Calculated properties

Formula; Symmetry; Method; Unit-cell volume [Å³]; Number of atoms in the cell
MgYCu2; Fm-3m; r2SCAN; 289.8; 16